Computed values

[DFT (r2SCAN)] CdHg4STe4 (space group Imm2, No. 44): unit cell volume = 666.9 Å³, number of atoms in the cell = 20
[PET-OMat-S (machine-learned potential)] Rh2PtGa (space group P4/mmm): unit cell volume = 58.28 Å³, number of atoms in the cell = 4
[r²SCAN+SOC] δ-AuSn (space group P63/mmc, No. 194): volume of the unit cell (4 atoms) = 91.14 Å³
[r²SCAN+rVV10] wurtzite ZnS (space group P63mc): volume of the conventional unit cell (Z = 2) = 77.44 Å³
[PBEsol+D3] N4Si2Sn (space group P21/m, No. 11): unit cell volume (Z = 2) = 173.8 Å³, volume per atom = 12.42 Å³
[r²SCAN+rVV10] Mg3CdB16 (space group Pm): conventional cell volume (20 atoms) = 181.0 Å³
[DFT (r2SCAN)] Hf5O2Zn2Zr (space group Amm2, No. 38): cell volume V (20 atoms) = 325.9 Å³, volume per atom = 16.30 Å³
[DFT (r2SCAN)] Au2BaCaZn2 (space group P-3m1, No. 164): unit cell volume (6 atoms) = 147.8 Å³, volume per atom = 24.63 Å³
[PET-OMat-S (machine-learned potential)] C2SiSn (space group P3m1, No. 156): conventional cell volume = 107.2 Å³, number of atoms in the cell = 8
[DFT (r2SCAN)] Sn2Ag3AuIn2Bi2 (space group P3m1): unit cell volume = 286.9 Å³, number of atoms in the cell = 10, volume per atom = 28.69 Å³
[DFT (r2SCAN)] Ge3Pd2Ta (space group I4/mmm, No. 139): unit-cell volume (Z = 4) = 379.7 Å³, volume per atom = 15.82 Å³
[DFT (PBE)] AuPdSn2 (space group P-3m1, No. 164): volume of the unit cell (Z = 1) = 88.03 Å³
[revPBE+D3(BJ)] In2GaSb2As (space group Cm): cell volume V = 364.5 Å³, number of atoms in the cell = 12
[DFT (PBEsol)] EuI3 (space group P63/m): cell volume (8 atoms) = 296.9 Å³
[DFT (PBEsol)] Al3Cd2GaTe8 (space group C2, No. 5): volume of the unit cell (28 atoms) = 883.4 Å³
[PBE+U] Li4Fe3O6 (space group P1): conventional cell volume = 275.1 Å³, number of formula units Z = 2, volume per atom = 10.58 Å³
[hybrid DFT (HSE06)] NaCoO2 (space group P4/nmm) (remark: not the ground state): unit cell volume = 101.5 Å³, number of formula units Z = 2
[hybrid DFT (HSE06)] Ge2HfO6 (space group Pbcn, No. 60): conventional cell volume = 353.9 Å³, number of atoms in the cell = 36, volume per atom = 9.830 Å³
[DFT (r2SCAN)] Al4NaNi3O12 (space group Amm2, No. 38): unit cell volume = 422.8 Å³, number of formula units Z = 2, volume per atom = 10.57 Å³
[DFT (r2SCAN)] EuPRu2Si (space group I4mm, No. 107): unit cell volume = 168.6 Å³, number of atoms in the cell = 10
[DFT (r2SCAN)] Ca2LaO6Ru (space group P21, No. 4): conventional cell volume (Z = 2) = 264.8 Å³, volume per atom = 13.24 Å³
[DFT (PBEsol)] AlB2-type magnesium diboride (space group P6/mmm, No. 191): volume of the unit cell = 28.43 Å³, number of formula units Z = 1
[PET-OMAD-S (machine-learned potential)] TiO2 (titania) (space group P42/nmc, No. 137): unit cell volume (6 atoms) = 57.82 Å³, volume per atom = 9.636 Å³
[HISS] AlGa4InP6 (space group P3m1, No. 156): conventional cell volume (12 atoms) = 250.6 Å³
[hybrid DFT (HSE06)] AgCsK2O2 (space group I4/mmm, No. 139): unit-cell volume = 291.5 Å³, number of formula units Z = 2
[r²SCAN+rVV10] HgPbS3SeZn2 (space group Cm, No. 8): conventional cell volume = 406.2 Å³, number of formula units Z = 2
[hybrid DFT (HSE06)] K2ZrF4Br2 (space group I4/mmm): cell volume = 455.2 Å³, number of atoms in the cell = 18, volume per atom = 25.29 Å³
[DFT (r2SCAN)] Fe12P7Sm2 (space group P-6, No. 174): volume of the conventional unit cell (Z = 1) = 271.5 Å³
[DFT (r2SCAN)] AgCuHgSe4Si (space group I-4, No. 82): unit-cell volume (Z = 2) = 385.5 Å³
[GFN1-xTB (tight binding)] As3Ga4P (space group P3m1, No. 156): volume of the unit cell = 189.0 Å³, number of atoms in the cell = 8, volume per atom = 23.62 Å³
[DFT (r2SCAN)] FePdCu (space group C2/m): volume of the unit cell = 155.6 Å³, number of formula units Z = 4
[hybrid DFT (HSE06)] Na4Ni3Pd3 (space group Cm, No. 8) (remark: doubtful): cell volume (Z = 2) = 397.8 Å³